LiAlSi7As2 (space group P3m1) was studied in DFT (r2SCAN), where its magnetic moment per formula unit equals 0.00 μB.
Within DFT (LDA), Sr3HfFeRuO9 (space group P3m1) (remark: another spin order may be lower) is found to have a magnetic moment per formula unit of 4.01 μB.